DFT results

Formula; Space group; Method; Result
LiZnSeH; R3̄m; HSE06 hybrid DFT; cell volume (hexagonal axes, Z = 6) 392.0 Å³
arsenic pentoxide; Pnna; HSE06 hybrid DFT; "cell volume 775.0 Å³; number of formula units Z 8"